crystal & space group & method & result \\
\hline
Nb3W9S17ClTe6 & P31m & HSE06+D3(BJ) & N(E) within ~0.4 eV of EF 0.177 states/eV per atom \\
iron cobalt silicide (Fe2CoSi) & No. 71 & DFT (r2SCAN) & heat of formation -0.25 eV per atom \\